Calculated properties

r²SCAN+U+rVV10 run on WRb2Cl4F2 (C2/m, no. 12) finished: mean electron mass = 25.00 electron masses
TASK run on ZrHfPbBaO6 (Cm, no. 8) finished: mean electron mass = 0.65 electron masses
r²SCAN run on Li2GeTeO6 (R3, no. 146) finished: mean electron mass = 0.56 electron masses
r²SCAN run on Fe2KSe3 (Cmcm, no. 63) finished: mean electron mass = 4.80 electron masses
r²SCAN run on RbNdC2O6 (C2/c, no. 15) finished: mean electron mass = 1.20 electron masses
r²SCAN run on PuDyNa2O6 (R3, no. 146) finished: mean electron mass = 7.50 electron masses
r²SCAN+rVV10 run on BiPbCsCl6 (P312, no. 149) finished: mean electron mass = 0.94 electron masses
r²SCAN run on K2HfCl2F4 (C2/m) finished: mean electron mass = 6.20 electron masses